Q: What does B3LYP give for ordered Cd0.2Hg0.6Mg0.2Se (Imm2, #44)?
A: The calculated smallest direct gap is 0.928 eV and the median energy of the optical transitions is 4.822 eV.

Task: estimate the DD-RSH-CAM result for NaScOsH6 (F-43m, #216) (using the NaLaOsH6 cell parameters).
Answer: calculated smallest direct gap 4.058 eV